First-principles data

Ni1 O5 Ra1 Y2 (Immm, #71)
functional: hybrid DFT (HSE06)
theoretical E_gap: 3.95 eV

Heusler Co2TiAl (Fm-3m), (100) surface, ending in 2 Co over TiAl and, on the other side, ending in TiAl over 2 Co
functional: DFT (r2SCAN)
avg. surface energy γ_s: 2.94 J m-2
average isotropic surface stress (positive = tensile): 3.1 N/m